DFT results

Within LDA, Ni₂AuGa [P4/mmm] is found to have an average Fermi velocity of 2.294 10⁵ m/s.